First-principles data

r2SCAN meta-GGA run on TiNbNiAu [P4mm] finished: shear modulus μ = 74.7 GPa, elastic modulus (E) = 197 GPa, negative ratio of transverse to axial strain = 0.32, volumetric mass density = 10.6 g/cc, incompressibility K = 180 GPa, universal elastic anisotropy (A_U) = 0.44
r2SCAN meta-GGA run on chalcopyrite MgP2Si (remark: signs depend on the cell's orientation) finished: piezoelectric coefficient d14 = 2.5 pC/N, piezoelectric coefficient d36 = 7.2 pC/N
HSE06 hybrid DFT run on CoNi2Se4 [C2/m, #12] finished: DOS within ~0.2 eV of E_F = 0.349 states/eV per atom
r2SCAN meta-GGA run on RhIr6Pt [P4/mmm] finished: Rh 4d orbital occupancy per atom = 8.1, mean energy of the filled rhodium 4d states measured from the Fermi level = -3.72 eV, Ir 5d orbital occupancy per atom = 7.8, mean energy of the filled iridium 5d states measured from the Fermi level = -3.77 eV, Pt 5d orbital occupancy per atom = 8.8, mean energy of the filled platinum 5d states measured from the Fermi level = -4.60 eV
r2SCAN meta-GGA run on Ag6Ba2Sr [P6/mmm, #191] (remark: metallic, and in good metals electrons carry most of the heat) finished: ratio of bulk modulus to shear modulus = 2.31, longitudinal acoustic velocity = 3.05 km/s, v_t = 1.60 km/s, Debye velocity = 1.79 km/s, Debye characteristic temperature = 174 K, minimum lattice thermal conductivity = 0.37 W m⁻¹ K⁻¹
r²SCAN+rVV10 run on KCdAsCl6 [P312] finished: magnitude of the Cl quadrupole coupling constant = 22.0 MHz, Cl NQR frequency ν_NQR (highest line) = 12.4 MHz
r²SCAN+rVV10 run on C4H10ClN [Pnma] finished: electric field gradient V_zz at N = 2.42 ×10²¹ V/m², asymmetry parameter of the electric field gradient at N = 0.98, magnitude of the N quadrupole coupling constant = 1.20 MHz, N NQR frequency ν_NQR (highest line) = 1.19 MHz, electric field gradient V_zz at Cl = -3.08 ×10²¹ V/m², asymmetry parameter of the electric field gradient at Cl = 0.15
HSE06 hybrid DFT run on Br3Cl2FK6 [C2/m, #12] finished: calculated band-gap energy = 5.68 eV
r²SCAN+U run on ClF6Np2 [Immm, #71] finished: magnetic polarization J = 0.58 T, spin polarization of the density of states at the Fermi level = 100 %
r2SCAN meta-GGA run on B2Ni5Sc [Immm, #71] finished: formation energy per atom = -0.44 eV atom⁻¹
r²SCAN+rVV10 run on cubic cobalt disilicide (111)/orthorhombic tantalum iridium telluride (001) junction finished: separation work = 0.51 J m-2, minimum distance across the interface d_min = 2.75 Å, contact potential difference V_CPD = 0.68 eV
r²SCAN+rVV10 run on In6S7 [P21/m], (001) surface (remark: may be polar) finished: E_surf = 0.51 J m-2